First-principles data

Compound	Symmetry	Theory	Valence spin splitting [meV]	Valence spin splitting coefficient α [eV Å]	Conduction spin splitting [meV]	Conduction spin splitting coefficient α [eV Å]
Br7 Cs2 Cu1	I4/mmm	r2SCAN + spin-orbit coupling	0.00	0.00	0.00	0.00